Simulation summary

With r2SCAN+rVV10, we obtain for BaAgP (P63/mmc, no. 194) (temperature: 600 K) a lattice thermal conductivity κ_L of 2.0 W/mK, a phonon thermal conductivity of the isotopically pure crystal of 2.0 W/mK, a phonon thermal conductivity for a grain size of 100 nm of 1.6 W/mK, a phonon thermal diffusivity of 1.2 mm²/s, a C_V of 1.59 MJ/(m³ K) and a heat-capacity-weighted anharmonic linewidth-to-frequency ratio in percent of 3.0.